DFT results

tetragonal MgMoRh₂ (space group P4/mmm, No. 123) | PBEsol+DMFT | electronic specific heat coefficient Cel/T: 6.960 mJ/(mol K²)
HfTi₂Se, (110) film, approximately 10 Å thick, indexed in the ordered unit cell, with Mo on the outermost Ti sites | PBEsol+DMFT | electronic specific heat coefficient Cel/T: 7.036 mJ/(mol K²)
tetragonal TiPtPd₂ (space group P4/mmm, No. 123) | PBEsol+DMFT | electronic specific heat coefficient Cel/T: 2.468 mJ/(mol K²)
Mo (space group Im-3m), -1.5% biaxial strain in the (111) plane | PBEsol+DMFT | electronic specific heat coefficient Cel/T: 1.536 mJ/(mol K²) [measured: unstrained Mo (Im-3m): Sommerfeld coefficient 1.83 mJ/(mol K²)]
Hf2NbVN4 (space group P-1), P-1 order with 80% unlike pairs | PBEsol+DMFT | electronic specific heat coefficient Cel/T: 3.344 mJ/(mol K²)
YRuIr (space group Imma), +1.5% biaxial strain in the (001) plane | PBEsol+DMFT | electronic specific heat coefficient Cel/T: 8.679 mJ/(mol K²)
tetragonal Sc₃Fe₂Au (space group P4/mmm, No. 123) | PBEsol+DMFT | electronic specific heat coefficient Cel/T: 12.096 mJ/(mol K²)
trigonal Rh₂Ga₂Sn (space group P3̄m1, No. 164) | PBEsol+DMFT | electronic specific heat coefficient Cel/T: 6.750 mJ/(mol K²)
tetragonal ordered Na₀.₅Li₀.₅BaNb₂O₆ (space group I4/mmm, No. 139), pressure: 3 GPa | PBEsol+DMFT | electronic specific heat coefficient Cel/T: 6.01 mJ/(mol K²)
MnCoAl (space group P4/nmm) | PBEsol+DMFT | electronic specific heat coefficient Cel/T: 33.33 mJ/(mol K²)
tetragonal VCr₂CoRh₄ (space group I4/mmm, No. 139), pressure: 1.5 GPa | PBEsol+DMFT | electronic specific heat coefficient Cel/T: 64.016 mJ/(mol K²)
NbAl8 (space group I4/mmm) | PBEsol+DMFT | electronic specific heat coefficient Cel/T: 14.499 mJ/(mol K²)
tetragonal Sc₅Co₄Ga (space group P4/mmm, No. 123) | PBEsol+DMFT | electronic specific heat coefficient Cel/T: 24.17 mJ/(mol K²)
tetragonal CoAlRuCu (space group I4/mmm, No. 139) | PBEsol+DMFT | electronic specific heat coefficient Cel/T: 27.904 mJ/(mol K²)
AlNi4Sb (space group F-43m), on the lattice of MgNi4Sb | PBEsol+DMFT | electronic specific heat coefficient Cel/T: 10.266 mJ/(mol K²)
tetragonal CoNi₅Cu₄ (space group P4/mmm, No. 123) | PBEsol+DMFT | electronic specific heat coefficient Cel/T: 89.61 mJ/(mol K²)